{"formula": "Ta2NiIrPt2Zn2", "sg": "C222", "case": "+0.8% biaxial strain in the (001) plane", "xc": "r²SCAN", "volume per atom [Å³ per atom]": 14.8}